Within HSE06, Bi2In2Te5 (P-3m1) is found to have a computed band gap of 0.61 eV. Within HSE06, In3SeS3 (I-43m) is found to have a computed band gap of 0.00 eV. TaNi2Ga (Fm-3m) was studied in HSEsol, where its computed band gap equals 0.00 eV. Within r²SCAN+rVV10, Bi₂NY₄ (I4/mmm, no. 139) is found to have a computed band gap of 0.00 eV. Within r²SCAN+rVV10, Ag₄SbTe₂ (C2, no. 5) is found to have a computed band gap of 0.00 eV. Within r2SCAN, Au₄PdSr (F4̄3m, no. 216) is found to have a computed band gap of 0.00 eV. Within HSE06, RbCaIrH6 (F-43m) is found to have a computed band gap of 4.42 eV. S₅V₂Zr (P4/mmm, no. 123) was studied in r²SCAN+rVV10, where its computed band gap equals 0.00 eV. MgZnSi2P4 (Pc) was studied in an optimally tuned hybrid with spin-orbit coupling, where its computed band gap equals 2.42 eV. Tl2MgBrCl3 (Immm) was studied in HSE06, where its computed band gap equals 4.34 eV. F₄Te (P2₁2₁2₁, no. 19) was studied in HSE06+D3, where its computed band gap equals 5.61 eV. Within HSE06, Al₈FeMg₃O₃₆Si₁₀ (C2, no. 5) is found to have a computed band gap of 4.23 eV. Within evGW@r²SCAN, Br₆KRb₅ (Cm, no. 8) is found to have a computed band gap of 7.39 eV. BaF₈In₂Ti (P2/m, no. 10) was studied in r²SCAN+U, where its computed band gap equals 1.76 eV. Ag₃S₄V (P4̄3m, no. 215) was studied in r²SCAN+rVV10, where its computed band gap equals 0.89 eV. NbO₆RbSc₂ (C2/m, no. 12) was studied in PBE0, where its computed band gap equals 5.95 eV.